Task: estimate the DFT (r2SCAN) result for IrInO4 in No. 14.
Answer: average on-site force constant of In 253 N/m, average on-site force constant of Ir 643 N/m and average on-site force constant of O 240 N/m

Q: What does DFT (r2SCAN) give for Ta4MnS8 in No. 194?
A: The average on-site force constant of Mn is 80 N/m, the average on-site force constant of Ta is 285 N/m and the average on-site force constant of S is 186 N/m.

Task: estimate the DFT (r2SCAN) result for Cu3Sr2O5 in No. 65.
Answer: average on-site force constant of Sr 120 N/m, average on-site force constant of Cu 227 N/m and average on-site force constant of O 149 N/m

Q: What does DFT (r2SCAN) give for CuNO3 in No. 167?
A: The average on-site force constant of Cu is 59 N/m, the average on-site force constant of N is 778 N/m and the average on-site force constant of O is 320 N/m.

Q: What does r²SCAN+rVV10 give for Si5H8Cl4 in No. 82?
A: The average on-site force constant of Si is 352 N/m, the average on-site force constant of H is 117 N/m and the average on-site force constant of Cl is 106 N/m.

Q: What does DFT (r2SCAN) give for BiYBa2O6 in No. 148?
A: The average on-site force constant of Ba is 86 N/m, the average on-site force constant of Y is 251 N/m, the average on-site force constant of Bi is 490 N/m and the average on-site force constant of O is 145 N/m.

Task: estimate the r²SCAN+U result for Ni3Ba2F10 in No. 12.
Answer: average on-site force constant of Ba 95 N/m, average on-site force constant of Ni 244 N/m and average on-site force constant of F 103 N/m

Task: estimate the DFT (r2SCAN) result for LaNiBi in F-43m.
Answer: average on-site force constant of La 122 N/m, average on-site force constant of Ni 37 N/m and average on-site force constant of Bi 109 N/m

Q: What does r²SCAN+rVV10 give for CuIn2AsTe2 in I-4m2?
A: The average on-site force constant of Cu is 67 N/m, the average on-site force constant of In is 120 N/m, the average on-site force constant of As is 145 N/m and the average on-site force constant of Te is 125 N/m.

Task: estimate the DFT (r2SCAN) result for Gd2Hf2O7 in C2/m.
Answer: average on-site force constant of Gd 236 N/m, average on-site force constant of Hf 500 N/m and average on-site force constant of O 202 N/m

Task: estimate the DFT (r2SCAN) result for Ba2PN3 in No. 2.
Answer: average on-site force constant of Ba 91 N/m, average on-site force constant of P 632 N/m and average on-site force constant of N 254 N/m

Task: estimate the r²SCAN+U result for NaCoPO4 in P21/c.
Answer: average on-site force constant of Na 58 N/m, average on-site force constant of Co 212 N/m, average on-site force constant of P 1012 N/m and average on-site force constant of O 341 N/m

Q: What does r²SCAN+rVV10 give for Al2LiNaTe4 in No. 82?
A: The average on-site force constant of Na is 37 N/m, the average on-site force constant of Li is 26 N/m, the average on-site force constant of Al is 139 N/m and the average on-site force constant of Te is 101 N/m.

Q: What does r²SCAN+rVV10 give for 2H-LaBr2 in No. 194?
A: The average on-site force constant of La is 120 N/m and the average on-site force constant of Br is 59 N/m.

Q: What does DFT (r2SCAN) give for BiYF6 in No. 225?
A: The average on-site force constant of Y is 277 N/m, the average on-site force constant of Bi is 234 N/m and the average on-site force constant of F is 78 N/m.

Task: estimate the DFT (r2SCAN) result for Al2MgSiN4 in No. 121.
Answer: average on-site force constant of Mg 209 N/m, average on-site force constant of Al 339 N/m, average on-site force constant of Si 547 N/m and average on-site force constant of N 355 N/m

Task: estimate the DFT (r2SCAN) result for TiZnLa2O6 in No. 14.
Answer: average on-site force constant of La 178 N/m, average on-site force constant of Zn 135 N/m, average on-site force constant of Ti 329 N/m and average on-site force constant of O 159 N/m

Task: estimate the DFT (r2SCAN) result for Ca2Zr3O8 in C2/m.
Answer: average on-site force constant of Ca 117 N/m, average on-site force constant of Zr 379 N/m and average on-site force constant of O 187 N/m

Q: What does DFT (r2SCAN) give for ULi6O6 in No. 166?
A: The average on-site force constant of Li is 84 N/m, the average on-site force constant of U is 696 N/m and the average on-site force constant of O is 175 N/m.

Task: estimate the r²SCAN+rVV10 result for In5CuSe4S4 in No. 111.
Answer: average on-site force constant of Cu 56 N/m, average on-site force constant of In 147 N/m, average on-site force constant of Se 117 N/m and average on-site force constant of S 132 N/m

Task: estimate the DFT (r2SCAN) result for K2ZrI6O18 in No. 148.
Answer: average on-site force constant of K 28 N/m, average on-site force constant of Zr 344 N/m, average on-site force constant of I 591 N/m and average on-site force constant of O 213 N/m

Q: What does DFT (r2SCAN) give for VAlO4 in No. 2?
A: The average on-site force constant of Al is 303 N/m, the average on-site force constant of V is 812 N/m and the average on-site force constant of O is 291 N/m.

Q: What does DFT (r2SCAN) give for Zn5Se4S in No. 160?
A: The average on-site force constant of Zn is 101 N/m, the average on-site force constant of Se is 146 N/m and the average on-site force constant of S is 133 N/m.

Q: What does r²SCAN+rVV10 give for ErTlSe2 in No. 166?
A: The average on-site force constant of Tl is 26 N/m, the average on-site force constant of Er is 118 N/m and the average on-site force constant of Se is 87 N/m.